Simulation summary

| Formula | Space group | Method | Remark | Result |
|---|---|---|---|---|
| AlB2-type CrB2 | P6/mmm | LDA+SOC | doubtful: the run may have ended in a false, metastable or unconverged electronic or spin state | net moment 0.00 μB/formula unit |
| manganese ditelluride (MnTe₂) | Pa-3 | DFT (LDA) | other calculations of this phase find no net moment | net magnetic moment 3.16 μB per formula unit |